Simulation summary

- orthorhombic tridymite (SiO2) (space group C2221): PET-OMat-S (machine-learned potential) conventional cell volume (Z = 8) 374.9 Å³, volume per atom 15.62 Å³
- monoclinic HfZrW₄Mo₂C₆ (space group Pm): HSE06 cell volume 162.8 Å³, number of formula units Z 1, volume per atom 11.63 Å³
- rhombohedral manganese selenide (space group R3̄m): PBEsol cell volume V (hexagonal axes, 6 atoms) 111.5 Å³
- monoclinic Ba-Ag-Zn compound Ba₃Ag₂Zn₄ (space group C2/m): r2SCAN cell volume V (Z = 2) 517.3 Å³, volume per atom 28.74 Å³
- NiAs-type BiNi: PBEsol cell volume V 75.25 Å³, number of formula units Z 2
- monoclinic ZnSi₃ON₄ (space group Cc): r2SCAN volume of the conventional unit cell (36 atoms) 392.4 Å³
- layered perovskite calcium pyroniobate (space group P2₁): r2SCANh volume of the unit cell 556.2 Å³, number of atoms in the cell 44
- rhombohedral MgHg₂Sn₂Se₅ (magnesium mercury tin selenide) (space group R3m): HSE06 unit cell volume (hexagonal axes) 730.8 Å³, number of atoms in the cell 30, volume per atom 24.36 Å³